Calculated properties

r2SCAN+rVV10 gives AsO2 (space group Pnma) an elastic constant (C11) of 44.8 GPa, an elastic constant (C12) of 23.9 GPa, an elastic constant (C13) of 21.0 GPa, an elastic constant (C22) of 187 GPa, an elastic constant (C23) of 41.8 GPa and an elastic constant (C33) of 65.4 GPa.
DFT (r2SCAN) gives the scandium aluminum carbide ScAl3C3 (space group P63/mmc) an elastic constant (C11) of 394 GPa, an elastic constant (C12) of 105 GPa, an elastic constant (C13) of 69.0 GPa, an elastic constant (C33) of 331 GPa and an elastic constant (C44) of 159 GPa.
r2SCAN+rVV10 predicts that C24H22K2O12P4 (space group P-1) has an elastic constant (C24) of -0.3 GPa, an elastic constant (C25) of -7.6 GPa, an elastic constant (C26) of -3.8 GPa, an elastic constant (C34) of -4.7 GPa, an elastic constant (C35) of -16.1 GPa and an elastic constant (C36) of 3.4 GPa.
r2SCAN+U gives Cr2Ti3Nb(PO4)6 (space group P1) an elastic constant (C44) of 56.0 GPa, an elastic constant (C55) of 48.9 GPa, an elastic constant (C66) of 51.9 GPa, an elastic constant (C14) of -9.4 GPa, an elastic constant (C15) of 14.7 GPa and an elastic constant (C16) of 3.9 GPa.
r2SCAN+rVV10 predicts that Ba6TeSe5 (space group C2/m) has an elastic constant (C11) of 67.3 GPa, an elastic constant (C12) of 20.7 GPa, an elastic constant (C13) of 28.8 GPa, an elastic constant (C22) of 67.3 GPa, an elastic constant (C23) of 28.7 GPa and an elastic constant (C33) of 59.2 GPa.
DFT (r2SCAN) gives Y2Ir2Zn intermetallic (space group Immm) an elastic constant (C44) of 24.9 GPa, an elastic constant (C55) of 45.5 GPa and an elastic constant (C66) of 48.0 GPa.
DFT (r2SCAN) predicts that the indium gallium molybdenum oxide InGaMoO6 (space group P42nm) has an elastic constant (C11) of 257 GPa, an elastic constant (C12) of 180 GPa, an elastic constant (C13) of 140 GPa, an elastic constant (C33) of 403 GPa, an elastic constant (C44) of 70.1 GPa and an elastic constant (C66) of 172 GPa.
r2SCAN+U predicts that CaLaCrTiO6 (space group Pc) has an elastic constant (C46) of 2.2 GPa.
DFT (r2SCAN) gives Cu7Ag2 intermetallic (space group I4/mmm) an elastic constant (C11) of 179 GPa, an elastic constant (C12) of 105 GPa, an elastic constant (C13) of 140 GPa, an elastic constant (C33) of 143 GPa, an elastic constant (C44) of 75.0 GPa and an elastic constant (C66) of 56.9 GPa.
DFT (r2SCAN) gives BaMg4Zn4 intermetallic (space group P42/nmc) an elastic constant (C11) of 53.0 GPa, an elastic constant (C12) of 46.0 GPa, an elastic constant (C13) of 20.2 GPa, an elastic constant (C33) of 86.3 GPa and an elastic constant (C66) of 33.8 GPa.
DFT (r2SCAN) gives Ti3MoGa2 (space group Cmmm) an elastic constant (C44) of 102 GPa, an elastic constant (C55) of 110 GPa and an elastic constant (C66) of 49.0 GPa.
DFT (r2SCAN) predicts that ScHfIrPd intermetallic (space group F-43m) has an elastic constant (C11) of 204 GPa, an elastic constant (C12) of 155 GPa and an elastic constant (C44) of 63.3 GPa.
DFT (r2SCAN) gives Sr2NCl (space group R-3m) an elastic constant (C11) of 103 GPa, an elastic constant (C12) of 31.6 GPa, an elastic constant (C13) of 28.9 GPa, an elastic constant (C33) of 94.0 GPa, an elastic constant (C44) of 30.8 GPa and an elastic constant (C14) of 6.7 GPa.
r2SCAN+rVV10 predicts that C2H4K2N2O5 (space group P21/c) has an elastic constant (C11) of 27.7 GPa, an elastic constant (C12) of 17.7 GPa, an elastic constant (C13) of 20.6 GPa, an elastic constant (C22) of 63.5 GPa, an elastic constant (C23) of 17.2 GPa and an elastic constant (C33) of 33.9 GPa.
DFT (r2SCAN) gives Rh2ZrGa intermetallic (space group I4/mmm) an elastic constant (C11) of 257 GPa, an elastic constant (C12) of 173 GPa, an elastic constant (C13) of 159 GPa, an elastic constant (C33) of 276 GPa, an elastic constant (C44) of 86.4 GPa and an elastic constant (C66) of 133 GPa.
r2SCAN+U gives MgMnP2O7 (space group P-1) an elastic constant (C45) of -8.4 GPa, an elastic constant (C46) of -7.5 GPa and an elastic constant (C56) of -0.9 GPa.
DFT (r2SCAN) predicts that Ni5IrCu2 (space group Immm) has an elastic constant (C44) of 133 GPa, an elastic constant (C55) of 133 GPa and an elastic constant (C66) of 53.4 GPa.
DFT (r2SCAN) gives ScZr5 (space group Cm) an elastic constant (C11) of 149 GPa, an elastic constant (C12) of 54.4 GPa, an elastic constant (C13) of 63.3 GPa, an elastic constant (C22) of 155 GPa, an elastic constant (C23) of 52.8 GPa and an elastic constant (C33) of 148 GPa.
DFT (r2SCAN) predicts that CaAg2Al2 intermetallic (space group I4/mmm) has an elastic constant (C11) of 82.8 GPa, an elastic constant (C12) of 54.6 GPa, an elastic constant (C13) of 62.9 GPa, an elastic constant (C33) of 101 GPa, an elastic constant (C44) of 27.3 GPa and an elastic constant (C66) of 27.2 GPa.
DFT (r2SCAN) predicts that MgZr2Ni9 (space group P4/mmm) has an elastic constant (C11) of 259 GPa, an elastic constant (C12) of 132 GPa, an elastic constant (C13) of 132 GPa, an elastic constant (C33) of 249 GPa, an elastic constant (C44) of 108 GPa and an elastic constant (C66) of 106 GPa.
DFT (r2SCAN) gives the zirconium vanadium germanide ZrV6Ge6 (space group P6/mmm) an elastic constant (C11) of 316 GPa, an elastic constant (C12) of 89.0 GPa, an elastic constant (C13) of 81.3 GPa, an elastic constant (C33) of 326 GPa and an elastic constant (C44) of 115 GPa.
DFT (r2SCAN) predicts that GaAlS3 (space group Cc) has an elastic constant (C44) of 27.4 GPa, an elastic constant (C55) of 26.8 GPa, an elastic constant (C66) of 23.1 GPa, an elastic constant (C15) of -5.0 GPa, an elastic constant (C25) of -1.1 GPa and an elastic constant (C35) of -7.5 GPa.
r2SCAN+rVV10 gives C15H16AgN3O3S (space group P-1) an elastic constant (C11) of 18.9 GPa, an elastic constant (C12) of 6.7 GPa, an elastic constant (C13) of 17.5 GPa, an elastic constant (C22) of 31.9 GPa, an elastic constant (C23) of 9.5 GPa and an elastic constant (C33) of 33.6 GPa.
r2SCAN+rVV10 predicts that C10H11ClN2O2S (space group P-1) has an elastic constant (C24) of -1.9 GPa, an elastic constant (C25) of 2.3 GPa, an elastic constant (C26) of -4.3 GPa, an elastic constant (C34) of 5.8 GPa, an elastic constant (C35) of -4.0 GPa and an elastic constant (C36) of -1.6 GPa.
r2SCAN+rVV10 gives the rubidium arsenide Rb3As (space group P63/mmc) an elastic constant (C11) of 23.6 GPa, an elastic constant (C12) of 12.3 GPa, an elastic constant (C13) of 4.5 GPa, an elastic constant (C33) of 30.4 GPa and an elastic constant (C44) of 4.1 GPa.
DFT (r2SCAN) gives LiCaP3O9 (space group P-1) an elastic constant (C11) of 179 GPa, an elastic constant (C12) of 37.7 GPa, an elastic constant (C13) of 29.3 GPa, an elastic constant (C22) of 104 GPa, an elastic constant (C23) of 23.8 GPa and an elastic constant (C33) of 81.8 GPa.
DFT (r2SCAN) predicts that Y2Au2Zn3 intermetallic (space group C2/m) has an elastic constant (C46) of -7.4 GPa.
DFT (r2SCAN) predicts that the strontium copper fluoride Sr2CuF8 (space group P-1) has an elastic constant (C11) of 68.0 GPa, an elastic constant (C12) of 48.6 GPa, an elastic constant (C13) of 36.8 GPa, an elastic constant (C22) of 45.1 GPa, an elastic constant (C23) of 29.1 GPa and an elastic constant (C33) of 74.1 GPa.
DFT (r2SCAN) gives MgAgAl3 intermetallic (space group P21/m) an elastic constant (C46) of 6.4 GPa.
r2SCAN+U gives Co3(SeO3)3·H2O (space group P-1) an elastic constant (C45) of -3.0 GPa, an elastic constant (C46) of -3.1 GPa and an elastic constant (C56) of -1.4 GPa.
DFT (r2SCAN) gives TiNb2O7 (space group P1) an elastic constant (C45) of 0.0 GPa, an elastic constant (C46) of 0.0 GPa and an elastic constant (C56) of -0.8 GPa.
DFT (r2SCAN) gives RbBrF2 (space group R-3m) (remark: elastically unstable) an elastic constant (C11) of 23.6 GPa, an elastic constant (C12) of 12.9 GPa, an elastic constant (C13) of 13.7 GPa, an elastic constant (C33) of 19.8 GPa, an elastic constant (C44) of -1.1 GPa and an elastic constant (C14) of 0.3 GPa.